* Fe3Ir in Immm, No. 71: DFT (r2SCAN) free-carrier plasma energy without interband screening 5.32 eV, minimum principal-axis bare plasma energy ħω_p,min 5.05 eV, lowest plasmon energy ħω_pl 15.40 eV, localized surface plasmon resonance quality factor −ε1/ε2 at 633 nm 0.06, solar absorptance at zero transmittance 39 %, daylight transmittance of a 10 nm film 22 %